Computed values

crystal & symmetry & theory & result \\
\hline
Sn2CS2 & I4/mmm & DFT-LDA & conventional cell volume 172.5 Å³; number of formula units Z 2; volume per atom 17.25 Å³ \\
Rb2BaCd2S4 & C2/m, No. 12 & DFT (r2SCAN) & unit cell volume 557.5 Å³; number of atoms in the cell 18 \\
Ti3C2Al & P63/mmc, No. 194 & DFT (PBEsol) & unit cell volume 149.2 Å³; number of formula units Z 2; volume per atom 12.44 Å³ \\
La3Re2O10 & C2/m, No. 12 & DFT (r2SCAN) & unit cell volume 400.2 Å³; number of atoms in the cell 30 \\
LaAgAu2 & I4/mmm, No. 139 & mBEEF & unit cell volume 178.9 Å³; number of atoms in the cell 8 \\
InAl2As2P & P3m1, No. 156 & MS2 & volume of the unit cell (Z = 1) 142.1 Å³ \\
Cs2RbIrO6 & Fm-3m & MACE-MPA-0 (machine-learned potential) & unit cell volume (Z = 4) 824.3 Å³ \\
Tl2NiAsF6 & P-1, No. 2 & r²SCAN+U & unit cell volume 163.9 Å³; number of formula units Z 1; volume per atom 16.39 Å³ \\